DFT results

monoclinic NbSb2(10-1) on an orthorhombic TiSi(001) substrate, lattice match 2 was studied in r2SCAN+rVV10, where its interfacial work of separation equals 1.60 J m-2, its closest atomic contact across the interface equals 2.65 angstrom and its Φ(NbSb2) − Φ(TiSi) equals 0.811 eV.